{"compound": "B2 cobalt monoaluminide", "method": "LDA", "conventional cell volume [Å³]": 21.95, "number of formula units Z": 1}